Computed values

compound	space group	case	theory	remark	result
RaSrMgP₂	Cmc2₁	temperature: 300, mass of: Ra, mass: 137.3	Boltzmann equation in r²SCAN+rVV10, with Ra's mass set to 137.3	-	Tr(κ_ph)/3 at T = 300 K from the phonon Boltzmann equation at the r2SCAN level, with one atomic species assigned a different mass 2.49 W/(m·K); lattice thermal conductivity along the most conductive direction at 300 K (BTE, r2SCAN, atomic mass of one element changed) 3.60 W/(m·K); r2SCAN BTE phonon thermal conductivity κ_ph in the direction of poorest heat conduction at 300 K, with one element assigned a different mass 1.40 W/(m·K); ratio of κ_ph along the most conductive direction to that along the least conductive at 300 K with one element assigned a different mass (Boltzmann transport, r²SCAN meta-GGA) 2.57; r2SCAN BTE isotope-pure κ_ph at T = 300 K, averaged over directions, with one element assigned a different mass 2.50 W/(m·K); r²SCAN BTE mode-averaged phonon linewidth normalized by frequency at 300 K with mass substitution on one element 1.83 %
Ba2HfSe3S	Immm	-	r²SCAN+rVV10	-	E_hull 24 meV/atom; cohesion energy 5.32 eV/atom; mass per unit volume 5.78 g/cm^3; formation energy with SOC -2.126 eV/atom
Y3InC3	Pmma	-	DFT-r2SCAN	-	abs. cross section per particle volume (small sphere in water, 400–700 nm) 19 μm²/μm³; abs. cross section per particle volume (small sphere in water, 700–1350 nm) 9.7 μm²/μm³
Sc₄ZnC₂S	P6̄m2	-	DFT-r2SCAN	-	avg. Bader vol. (Sc) 10.5 Å³; avg. Bader vol. (Zn) 28.7 Å³; avg. Bader vol. (C) 18.2 Å³; avg. Bader vol. (S) 23.0 Å³
Cu₃Co₃Te₂O₁₆	P1	-	r²SCAN+U	-	elastic modulus c44 70.5 GPa; elastic modulus c55 69.8 GPa; elastic modulus c66 76.0 GPa; elastic modulus c14 -1.4 GPa; elastic modulus c15 2.7 GPa; elastic modulus c16 0.4 GPa
ZnCr₅Se₈	F4̄3m	-	DFT-r2SCAN	-	mean Bader charge on zinc atoms 0.84 e; mean Bader charge on chromium atoms 1.23 e; mean Bader charge on selenium atoms -0.87 e
RbAuBr₂Cl₂	C2/c	-	r²SCAN+rVV10	-	first-neighbor distance r(Au–Cl) 2.30 Å; first-neighbor distance r(Au–Br) 2.46 Å; first-neighbor distance r(Rb–Cl) 3.41 Å
Ti₂FeCu	Fm3̄m	-	DFT-r2SCAN	-	Im ε_inter at ħω = 3 eV 19; Im ε_inter at ħω = 5 eV 8.9
D0a TaNi₃ (001) on L12 ThRh₃ (100), fit 4	-	-	r²SCAN+rVV10	-	W_sep 4.53 J m⁻²; shortest interatomic distance across the interface 2.32 Å; work function difference (film minus the substrate) 0.155 eV
La₂OS₂	Cmc2₁	at 600 kelvin	DFT-r2SCAN	-	phonon thermal conductivity in the a direction inside one 100 nm grain 1.5 W/(m·K); grain-interior phonon thermal conductivity parallel to b at 100 nm grain size 0.71 W/(m·K); intragranular κ_lat along the c axis (grain size 100 nm) 0.91 W/(m·K)
CdBeSe2	Pna21	Cd on Se's site, site 4a at 0.05 0.6 0.66, in the growth that favours it most	r²SCAN with HSE06 band edges	-	formation energy with the Fermi level at midgap 2.34 eV
Pt₂Ni₄AlGe₅	I4/mmm	-	PET-OMat-S (machine-learned potential)	without LO-TO splitting	highest Γ-point phonon frequency 288 1/cm